Task: estimate the r2SCAN, from the elastic constants result for ZrSnO4 (Pmmm).
Answer: polycrystalline longitudinal sound velocity 7.47 km/s, S-wave velocity VS of the polycrystalline aggregate 4.01 km/s and Debye characteristic temperature from elastic data 560 K

Q: What does r2SCAN, from the elastic constants give for PtSiS (Pca21)?
A: The polycrystalline longitudinal sound velocity is 5.66 km/s, the S-wave velocity VS of the polycrystalline aggregate is 3.24 km/s and the Debye characteristic temperature from elastic data is 419 K.